Computed values

## orthorhombic La3AlO6 (Cmc2_1, no. 36)
DFT-HSE06 results
calculated direct gap Eg^dir: 5.85 eV

## orthorhombic SiH4Te (Amm2, no. 38)
r2SCAN+rVV10 results
calculated direct gap Eg^dir: 2.71 eV
calculated fundamental gap including spin–orbit effects: 2.63 eV

## tetragonal Ag3PSe4 (I-42m, no. 121)
DFT-HSE06 results
calculated direct gap Eg^dir: 1.38 eV

## monoclinic C14H9N3O3 (P2_1, no. 4)
DFT-HSE06 results
calculated direct gap Eg^dir: 3.13 eV
calculated fundamental gap including spin–orbit effects: 3.03 eV